## PdCs<sub>2</sub>As<sub>2</sub> in Cmcm, temperature: 600
PET-OMat, anharmonic (SCPH), on a structure that the potential relaxed and DFT didn't results
vibrational entropy at 600 K from SCPH with a machine-learning potential: 343.0 J/(mol K)
lowest temperature of dynamical stability from SCPH with an MLIP: 0.0 K

## Zr3AlC2 MAX phase in P63/mmc, element: Al
PBEsol, harmonic results
PBEsol first phonon gap edge ratio (upper/lower, 1 if gapless): 1.03
phonon zero-point energy (ZPE) with the PBEsol functional: 59.2 meV per atom
vibrational entropy at 298 K (PBEsol): 127.8 J/(mol K)
constant-volume heat capacity at 298 K (PBEsol, harmonic approximation): 120.0 J/(mol K)
phonon band centre of the Al sublattice (DFT-PBEsol): 176 cm^-1
single-axis r.m.s. vibration amplitude of aluminum at 298 K calculated with the PBEsol functional: 0.124 Å